DFT results

According to MACE-MPA-0 (machine-learned potential), a (100)-oriented Cu8Ge surface (space group I4/mmm) (7.6 Å film) has a specific surface energy of 1.44 J m⁻².
At the DFT-r2SCAN level, a (10-11)-oriented UTaC2 surface (space group P63/mmc) shows a specific surface energy of 2.34 J m⁻².
At the DFT-r2SCAN level, a (0001)-oriented HfZr2N4 surface (space group R-3m) shows a specific surface energy of 0.82 J m⁻².
According to r2SCAN+rVV10, a (11-20)-oriented CoPtCu4 surface (space group P-3m1) (7.8 Å film) (remark: doubtful: it includes the strain energy of another functional's geometry) has a specific surface energy of 2.18 J m⁻².